Simulation summary

compound & symmetry & theory & spin moment per Mn atom [Bohr magnetons] \\
\hline
hexagonal GaMnPt & P6$_{3}$/mmc & rVV10 & 3.57 \\